compound  space group  functional  result
Zn4CuSr2Ge3  P-4m2  DFT-r2SCAN  average imaginary part of the interband relative permittivity (800–2500 nm) 18
ordered Sn0.75Ge0.25Se  P2/c  r2SCAN+rVV10  formation energy from the elements -0.4 eV atom⁻¹